Calculated properties

I4/mmm TaNi2(110) on Fd-3m Ge(111); r2SCAN+rVV10; shortest interatomic distance across the interface 2.35 Å; interface dipole barrier 0.01 eV